First-principles data

Task: estimate the Slack's formula on r2SCAN's elastic constants result for KNaCaSiS$_4$ (P2$_1$).
Answer: κ$_{lat}$ at 300 K from Slack's equation 0.8 W/mK